Calculated properties

Formula	Space group	Method	Unit-cell volume (hexagonal axes) [Å³]	Number of formula units Z	Volume per atom [Å³]
Ti<sub>3</sub>SiO<sub>8</sub>	R-3	rigid-ion Morse (force field)	339.8	3	9.440